DFT results

| crystal | space group | method | result | measured |
|---|---|---|---|---|
| hexagonal Ga$_2$FeLa$_6$ | #189 | DFT-r2SCAN | ΔE$_{hull}$ 56 meV/atom; atomisation energy per atom 4.05 eV per atom; total density of states (TDOS) at E$_F$ 0.68 per eV per atom; unrenormalised electronic heat capacity coefficient 14.49 mJ/(mol K²); volumetric mass density 6.44 g cm⁻³ | - |
| orthorhombic AlGa$_2$Ir$_2$NiZr$_3$ | #38 | DFT-r2SCAN | ΔE$_{hull}$ 9 meV/atom; atomisation energy per atom 5.91 eV per atom; total density of states (TDOS) at E$_F$ 0.42 per eV per atom; unrenormalised electronic heat capacity coefficient 8.91 mJ/(mol K²); volumetric mass density 9.76 g cm⁻³; DFT+SOC formation energy -0.880 eV per atom | - |
| hexagonal Cu$_5$Si | #189 | DFT-r2SCAN | ΔE$_{hull}$ 15 meV/atom; atomisation energy per atom 4.08 eV per atom; total density of states (TDOS) at E$_F$ 0.31 per eV per atom; unrenormalised electronic heat capacity coefficient 4.44 mJ/(mol K²); volumetric mass density 8.31 g cm⁻³ | Cu5Si (γ, β-Mn type, P4132): density 7.94 g/cm³ |
| orthorhombic Sc$_7$Sb$_2$Te$_2$ | #44 | DFT-r2SCAN | ΔE$_{hull}$ 69 meV/atom; atomisation energy per atom 4.36 eV per atom; total density of states (TDOS) at E$_F$ 0.69 per eV per atom; unrenormalised electronic heat capacity coefficient 17.8 mJ/(mol K²); volumetric mass density 5.14 g cm⁻³; DFT+SOC formation energy -0.915 eV per atom | - |
| tetragonal Cu$_2$CaBa$_2$ | #127 | DFT-r2SCAN | ΔE$_{hull}$ 106 meV/atom; atomisation energy per atom 2.75 eV per atom; total density of states (TDOS) at E$_F$ 0.58 per eV per atom; unrenormalised electronic heat capacity coefficient 6.85 mJ/(mol K²); volumetric mass density 4.36 g cm⁻³ | - |
| orthorhombic In$_2$AuBa$_2$ | #38 | DFT-r2SCAN | ΔE$_{hull}$ 107 meV/atom; atomisation energy per atom 3.06 eV per atom; total density of states (TDOS) at E$_F$ 0.58 per eV per atom; unrenormalised electronic heat capacity coefficient 6.90 mJ/(mol K²); volumetric mass density 6.91 g cm⁻³; DFT+SOC formation energy -0.604 eV per atom | - |
| monoclinic Ga$_3$NiCa$_3$ | #12 | DFT-r2SCAN | ΔE$_{hull}$ 36 meV/atom; atomisation energy per atom 3.25 eV per atom; total density of states (TDOS) at E$_F$ 0.53 per eV per atom; unrenormalised electronic heat capacity coefficient 8.75 mJ/(mol K²); volumetric mass density 4.01 g cm⁻³ | - |
| antiperovskite Cu$_3$PdN | - | DFT-r2SCAN | ΔE$_{hull}$ 131 meV/atom; atomisation energy per atom 4.07 eV per atom; total density of states (TDOS) at E$_F$ 0.06 per eV per atom; unrenormalised electronic heat capacity coefficient 0.70 mJ/(mol K²); volumetric mass density 9.10 g cm⁻³ | - |
| tetragonal AuPd$_4$LaSi | #123 | r2SCAN, harmonic, at constant volume | harmonic heat capacity at 298 K by r2SCAN 167.3 J/(mol K) | - |
| cubic InAg$_2$Nd | #225 | DFT-r2SCAN | ΔE$_{hull}$ 0.0 meV/atom; total density of states (TDOS) at E$_F$ 0.32 per eV per atom; unrenormalised electronic heat capacity coefficient 3.04 mJ/(mol K²); volumetric mass density 8.86 g cm⁻³ | - |
| hexagonal Sn$_2$In$_6$Au | #189 | DFT-r2SCAN | atomisation energy per atom 2.75 eV per atom; total density of states (TDOS) at E$_F$ 0.40 per eV per atom; unrenormalised electronic heat capacity coefficient 8.55 mJ/(mol K²); volumetric mass density 8.02 g cm⁻³; DFT+SOC formation energy -0.046 eV per atom | - |
| Pd4SiAs | Pnma | DFT-r2SCAN | ΔE$_{hull}$ 0.0 meV/atom; atomisation energy per atom 4.55 eV per atom; total density of states (TDOS) at E$_F$ 0.36 per eV per atom; unrenormalised electronic heat capacity coefficient 5.04 mJ/(mol K²); volumetric mass density 9.83 g cm⁻³ | - |